Simulation summary

DFT (r2SCAN) gives ZrW<sub>2</sub>O<sub>6</sub> (P2<sub>1</sub>/c) a volume of the conventional unit cell (Z = 2) of 210.4 Å³. vdW-DF2 gives NiSnO3 (R-3) a unit cell volume (hexagonal axes) of 371.3 Å³ and a number of atoms in the cell of 30.